First-principles data

## Zr-ended SrZrO3(101) with a CoAl(110) overlayer
r2SCAN+rVV10 with HSE06 band edges results
Schottky barrier height for electrons: 2.12 eV

## ordered GaSb0.125As0.875 (F-43m), Cr atom occupying a Ga lattice site (CrGa), 16e site (0.13, 0.13, 0.13)
DFT-HSE06 results
300 K emission peak width (FWHM) for capture of a VBM hole by the -1 charge state: 0.20 eV

## Al1 N1 Nb3 (Cmcm)
DFT-r2SCAN results
plasma energy: 3.93 eV
r.m.s. Fermi speed: 4.33 ×10⁵ m/s
ρλ: 15.1 ×10⁻¹⁶ Ω m²
plasma frequency along the direction where it is lowest: 3.10 eV
maximum Drude plasma frequency: 5.06 eV
ρλ product along the best axis: 9.59 ×10⁻¹⁶ Ω m²

## Co3 Si1 (P6_3/mmc)
PET-MAD-S 1.6 (machine-learned potential) results
mean atomic volume: 10.1 Å³/atom